Calculated properties

SrAgIn [Imm2] by PBEsol => conventional cell volume 317.7 Å³, number of formula units Z 4, volume per atom 26.47 Å³
SrTiO3 [R-3] by PBEsol => unit cell volume (hexagonal axes) 389.9 Å³, number of formula units Z 6
Pb3Nb2O8 [R-3m] by PBEsol => unit cell volume (hexagonal axes, 39 atoms) 621.7 Å³, volume per atom 15.94 Å³
HfZrN2 [C2/m] by SevenNet-l3i5 (machine-learned potential) => conventional cell volume 95.85 Å³, number of atoms in the cell 8
Ti2NiAl3 [P63/mmc] by MEAM (force field) => cell volume 179.6 Å³, number of formula units Z 2, volume per atom 14.96 Å³
Sn2AlTaO6 [P4/mmm] by MS2 => unit-cell volume 119.1 Å³, number of formula units Z 1, volume per atom 11.91 Å³
TaW [C2/m] by EAM (force field) => unit cell volume (12 atoms) 201.5 Å³
Cs2Cu2HgCl6 [C2/m] by r2SCAN+rVV10 => unit cell volume 608.1 Å³, number of atoms in the cell 22